First-principles data

Rb2GeTeO6 (space group P-31c)
functional: r²SCAN+rVV10
volume of the unit cell: 303.0 Å³
number of atoms in the cell: 20
volume per atom: 15.15 Å³

cubic intermetallic MgScCu4 (space group F-43m)
functional: r²SCAN
volume of the unit cell (Z = 4): 343.3 Å³

KGaW6Te6 (space group P-6)
functional: r²SCAN
volume of the unit cell: 369.2 Å³
number of formula units Z: 1

rhombohedral cadmium tin fluoride (CdSnF6) (space group R-3)
functional: PBE
volume of the unit cell (hexagonal axes): 400.3 Å³
number of atoms in the cell: 24

tetragonal intermetallic Co2Ni (space group I4_1/amd)
functional: MEAM (force field)
volume of the unit cell (24 atoms): 264.0 Å³
volume per atom: 11.00 Å³

orthorhombic magnesium nickel platinum oxide (MgNiPtO4) (space group Imma)
functional: HSE06
volume of the unit cell: 306.3 Å³
number of formula units Z: 4

trigonal tantalum cobalt silicide (Ta2Co9Si) (space group P-3m1)
functional: r²SCAN
volume of the unit cell: 137.9 Å³
number of atoms in the cell: 12

triclinic C28H12F4N4O2S2 (space group P-1)
functional: r²SCAN+D3(BJ)
volume of the unit cell (52 atoms): 569.4 Å³
volume per atom: 10.95 Å³

rhombohedral yttrium niobium selenide (Y6NbSe12) (space group R-3)
functional: MACE-MPA-0 (machine-learned potential)
volume of the unit cell (hexagonal axes, 57 atoms): 1544 Å³
volume per atom: 27.08 Å³

Ca2TeBr2 (space group C2/m)
functional: rVV10
volume of the unit cell: 325.6 Å³
number of atoms in the cell: 10

orthorhombic SnHg3Se2Te2 (space group Cmm2)
functional: PET-MAD-S 1.6+D3(BJ) (machine-learned potential)
volume of the unit cell (Z = 2): 496.2 Å³

orthorhombic Ag2TiSeTe2 (space group Cmc2_1)
functional: r²SCAN
volume of the unit cell (Z = 4): 704.5 Å³

hexagonal indium aluminum selenide (InAlSe3) (space group P6_3/mmc)
functional: PBE
volume of the unit cell: 250.6 Å³
number of formula units Z: 2

triclinic C3H3O2N4I (space group P-1)
functional: r²SCAN+rVV10
volume of the unit cell (26 atoms): 324.0 Å³

orthorhombic Sc5PBi4 (space group Immm)
functional: PET-OMat-S (machine-learned potential)
volume of the unit cell (Z = 2): 512.5 Å³

monoclinic Cd4ZnSeTe4 (space group Cm)
functional: PBEsol
volume of the unit cell: 630.2 Å³
number of formula units Z: 2